DFT results

## Y5InSn2 (I4/mcm, no. 140)
r2SCAN results
E_f: -0.70 eV per atom

## CdNpBr6 (C2/m, no. 12)
r2SCAN+rVV10 results
electron effective mass m*: 20.00 mₑ

## SrGeOS2 (P2_12_12_1, no. 19)
r2SCAN results
αe: 2.23
electron polaron binding energy: 69 meV
polaron mass for electrons: 0.67 mₑ
Fröhlich α (holes): 4.09
binding energy E_pol of a hole polaron: 129 meV
average longitudinal optical (LO) phonon energy: 30 meV

## SrAg9Bi2 (R-3m, no. 166)
r2SCAN results
ħω_p (intraband, unscreened): 4.15 eV
minimum Drude plasma frequency over polarization directions: 3.68 eV
lowest plasmon excitation energy: 8.88 eV
plasmonic quality factor −ε1/ε2 at 633 nm: 0.77
solar absorptivity of the opaque material: 34 %
luminous transmittance of a 10 nm thick film: 30 %